Computed values

orthorhombic Br2 I1 Mg1 Tl1 (Pnma) by r²SCAN+rVV10 -> total spin moment 0.00 μB/formula unit
monoclinic Bi1 Ga3 O6 (C2/c) by r²SCAN+rVV10 -> magnetic moment per formula unit 0.00 μB
antiperovskite La$_3$AlN by r2SCAN -> magnetic moment per formula unit 0.00 μB
cubic distrontium silicide by r²SCAN+rVV10 -> net magnetic moment 0.00 μB per formula unit
hexagonal Ga2 S1 Se1 (P6$_3$mc) by r²SCAN+rVV10 -> M$_{tot}$ per f.u. 0.00 μ_B
cubic C4 Hf1 Zr3 (Pm-3m) by r2SCAN -> total spin moment per formula unit 0.00 μB
hexagonal gallium(II) sulfide (GaS) (P-62c) by r²SCAN+rVV10 -> magnetic moment 0.00 μB per formula unit
monoclinic Br1 F6 Pu1 (C2/m) by r²SCAN+rVV10 -> net magnetic moment 0.00 μB per formula unit